First-principles data

Formula	Symmetry	Case	Theory	Remark	me* [m_e]
rhombohedral Al₆N₅As	#146	biaxial ε∥ = +1%, (0001) plane	DFT (PBEsol)	-	0.23
tetragonal Th₄NpS₁₀	#87	-	r2SCAN meta-GGA	-	35.00
NiPS	Pbcn	-	r2SCAN+rVV10	-	1.40
monoclinic Sr₆ZnTc₂O₁₂	#12	-	r2SCAN meta-GGA	-	2.00
tetragonal ordered Sr₀.₅Ca₀.₅Se₃	#81	-	TASK	-	0.68
rhombohedral Hg₂Zn₃S₂Se₃	#160	-	r2SCAN meta-GGA	doubtful: the gap is so narrow that the bands may be inverted	0.06
CsSbTeO6	P312	-	AK13	-	0.83
monoclinic NaYZnSe₃	#11	-	r2SCAN+rVV10	-	0.57
monoclinic BaGe₂Br₆	#12	-	r2SCAN+rVV10	-	0.55
triclinic AgHgI₂	#2	-	r2SCAN+rVV10	-	0.81
monoclinic MgSc₂Br₆	#12	-	r2SCAN+rVV10	-	2.80
triclinic C₁₄H₁₄IN₃O₃S	#2	-	r2SCAN+rVV10	-	39.00
monoclinic Mo₂O₂(PO₄)(P₂O₇)	#15	-	r2SCAN+U	-	4.10
KNaTlPO4	I-4	-	HLE17	-	0.99
tetragonal ZnGa₂GeP₄	#121	-	HSE06 with spin-orbit coupling where it matters, over all directions	-	0.54
rhombohedral Ga₃Al₂P₄As	#160	biaxial ε∥ = +1%, (0001) plane	DFT (PBEsol)	-	0.35
monoclinic C₁₆H₁₅NOS	#9	-	r2SCAN+rVV10	-	4.50
SrAl2O4	C2	-	r2SCAN meta-GGA	-	0.44
orthorhombic BaPb₃S₄	#65	-	r2SCAN meta-GGA	doubtful	0.20
monoclinic Ba₂HgSbP	#11	-	r2SCAN+rVV10	-	0.57
monoclinic KRb₅Cu₂Br₄	#12	in the unit cell of KRb₅Au₂Br₄	HSE06 hybrid DFT	-	0.68
triclinic Fe₂InI₆Cl₂	#1	-	r2SCAN+U+rVV10	-	4.60
orthorhombic ZnScInS₃	#63	-	r2SCAN meta-GGA	-	1.10
trigonal SrRu₂O₆	#162	-	r2SCAN meta-GGA	-	5.70
orthorhombic InAl₄P₄As	#44	-	r2SCAN meta-GGA	doubtful	0.38
hexagonal LiBa₂CuSb₂	#187	-	MVS	-	0.38
rhombohedral C₈H₁₀CuNS	#146	-	r2SCAN+rVV10	-	2.40
rhombohedral In₂ScAlAs₄	#160	-	rev-vdW-DF2	-	0.08
LiMn3CrO8	R3m	-	r2SCAN+U	-	1.20
ZnAlGaSe4	I-4	-	DFT-LDA	-	0.15
cubic LiLaNiSi	#216	-	DFT (PBEsol)	-	0.66
orthorhombic (H₃O)BePO₄	#33	-	r2SCAN meta-GGA	-	0.55